DFT results

K3AgMn2Cl8 in P-3m1 by r²SCAN+U+rVV10 → antiferromagnetic-to-paramagnetic transition temperature 1.2 K, magnetic ordering temperature in the mean-field approximation 4.3 K, Θ_CW -13 K, bandwidth of the spin-wave dispersion 0.76 meV, speed of the fastest magnons 0.24 km/s
SrPbSe2 in R-3m by PET-OMat-S (machine-learned potential) → G_H 25.48 GPa, Young's modulus (Voigt–Reuss–Hill average) 63.84 GPa, C11 73.52 GPa, C12 22.44 GPa, C13 31.94 GPa, C33 68.10 GPa
MgGa2Se3Te in P1, -0.75% uniaxial strain along [010] by r²SCAN → lowest optical-branch frequency at the BZ center (negative for an imaginary mode) 70.91 cm^-1, orientationally averaged electronic relative permittivity ε_r,∞ 6.313, mean long-wavelength refractive index 2.513
La2Rh in Cmcm by r²SCAN → mean Bader charge on lanthanum atoms 0.94 e, mean Bader charge on rhodium atoms -1.89 e
Ti5Ta2Nb5 in C2/m by r²SCAN → formation energy per atom 0.0 eV atom⁻¹
Zr3Sn in Pm-3m by r²SCAN → imaginary part of the dielectric constant due to interband transitions at 3 eV 14, imaginary part of the dielectric constant due to interband transitions at 5 eV 10
HfBi in P213 by GGA-PBEsol → ν_VRH 0.308, longitudinal wave speed c_L in a polycrystal 3.476 km/s, speed of sound (shear waves, polycrystal) 1.832 km/s, Debye temperature Θ_D from the average sound velocity 213.6 K
Ba2Pd4InGe in P-3m1 by r²SCAN → reflectivity for light of wavelength 450 nm 45 %, reflectivity for light of wavelength 550 nm 44 %, reflectivity for light of wavelength 633 nm 47 %, reflectivity for light of wavelength 650 nm 49 %